Simulation summary

r2SCAN meta-GGA run on Ga5Ag5Ca2 (space group Pmmm, No. 47) finished: real relative permittivity (n² − k²) at 633 nm = -9.3, imaginary part of the relative permittivity at 633 nm = 14
r2SCAN meta-GGA run on V6YGe6 (space group Immm, No. 71) finished: real relative permittivity (n² − k²) at 633 nm = 3.6, imaginary part of the relative permittivity at 633 nm = 16
r2SCAN meta-GGA run on Ba2Au3As (space group Fmmm) finished: real relative permittivity (n² − k²) at 633 nm = 2.6, imaginary part of the relative permittivity at 633 nm = 14
r2SCAN meta-GGA run on Ti5HfC3 (space group C2/m, No. 12) finished: real relative permittivity (n² − k²) at 633 nm = 5.3, imaginary part of the relative permittivity at 633 nm = 13
r2SCAN meta-GGA run on Sn3InAu4Ba2 (space group P-4m2, No. 115) finished: real relative permittivity (n² − k²) at 633 nm = -6.2, imaginary part of the relative permittivity at 633 nm = 18
r2SCAN meta-GGA run on Sc4Pt2ZnGa (space group R-3m) finished: real relative permittivity (n² − k²) at 633 nm = -0.09, imaginary part of the relative permittivity at 633 nm = 6.3
r2SCAN meta-GGA run on AgAuZn3 (space group Cmcm) finished: real relative permittivity (n² − k²) at 633 nm = -18, imaginary part of the relative permittivity at 633 nm = 20
r2SCAN meta-GGA run on GaZn3Ca3 (space group C2/m, No. 12) finished: real relative permittivity (n² − k²) at 633 nm = -9.2, imaginary part of the relative permittivity at 633 nm = 12
r2SCAN meta-GGA run on Bi2Pd5Sr (space group Immm, No. 71) finished: real relative permittivity (n² − k²) at 633 nm = -5.5, imaginary part of the relative permittivity at 633 nm = 16
r2SCAN meta-GGA run on AlZnIr2Y2 (space group Ibam, No. 72) finished: real relative permittivity (n² − k²) at 633 nm = -6.0, imaginary part of the relative permittivity at 633 nm = 21
r2SCAN meta-GGA run on ZnRhNiV (space group P4mm, No. 99) finished: real relative permittivity (n² − k²) at 633 nm = 3.7, imaginary part of the relative permittivity at 633 nm = 28
r2SCAN meta-GGA run on AlTi3B4 (space group Pmmm, No. 47) finished: real relative permittivity (n² − k²) at 633 nm = 2.7, imaginary part of the relative permittivity at 633 nm = 21
r2SCAN meta-GGA run on Zn2Ir4FeZr (space group P4/mmm, No. 123) finished: real relative permittivity (n² − k²) at 633 nm = 9.5, imaginary part of the relative permittivity at 633 nm = 26
r2SCAN meta-GGA run on In6Cu6Ca (space group Immm, No. 71) finished: real relative permittivity (n² − k²) at 633 nm = -12, imaginary part of the relative permittivity at 633 nm = 28
r2SCAN meta-GGA run on MgCu4Zn2 (space group I4/mmm) finished: real relative permittivity (n² − k²) at 633 nm = -24, imaginary part of the relative permittivity at 633 nm = 17
r2SCAN meta-GGA run on rock-salt ScAs (space group Fm-3m) finished: real relative permittivity (n² − k²) at 633 nm = 8.6, imaginary part of the relative permittivity at 633 nm = 14
r2SCAN meta-GGA run on Zr2Si (dizirconium silicide) (space group P-62m, No. 189) finished: real relative permittivity (n² − k²) at 633 nm = -6.8, imaginary part of the relative permittivity at 633 nm = 27
r2SCAN meta-GGA run on Sn2BaGe2 (space group I4/mmm, No. 139) finished: real relative permittivity (n² − k²) at 633 nm = -2.9, imaginary part of the relative permittivity at 633 nm = 25
r2SCAN meta-GGA run on dhcp copper finished: real relative permittivity (n² − k²) at 633 nm = -13, imaginary part of the relative permittivity at 633 nm = 13
r2SCAN meta-GGA run on Co3Ga2Ge2 (space group Immm) finished: real relative permittivity (n² − k²) at 633 nm = 2.5, imaginary part of the relative permittivity at 633 nm = 16
r2SCAN meta-GGA run on AgMgY2 (space group Fm-3m, No. 225) finished: real relative permittivity (n² − k²) at 633 nm = -2.2, imaginary part of the relative permittivity at 633 nm = 12
r2SCAN meta-GGA run on Al6Ga3Ag (space group Cmc2_1, No. 36) finished: real relative permittivity (n² − k²) at 633 nm = -42, imaginary part of the relative permittivity at 633 nm = 27
r2SCAN meta-GGA run on CmPd3 (space group Pm-3m, No. 221) finished: real relative permittivity (n² − k²) at 633 nm = 9.8, imaginary part of the relative permittivity at 633 nm = 9.0
r2SCAN meta-GGA run on AlYbB4 (space group Cmmm, No. 65) finished: real relative permittivity (n² − k²) at 633 nm = 0.96, imaginary part of the relative permittivity at 633 nm = 11